Calculated properties

TlYO3 [No. 165] / r2SCAN meta-GGA / volumetric mass density: 7.59 g/cm^3 / decomposition energy ΔE_d (compound minus competing phases): 18 meV/atom / cohesive energy: 5.23 eV/atom
kappa-Al2O3 / r2SCAN meta-GGA / volumetric mass density: 3.77 g/cm^3 / decomposition energy ΔE_d (compound minus competing phases): 25 meV/atom / cohesive energy: 6.42 eV/atom [experiment: density = 3.72 g/cm³ (κ); Al2O3 (phase not stated): cohesive energy = 3076 kJ/mol, or 6.3761 eV per atom (298 K, enthalpy of atomisation at 298.15 K)]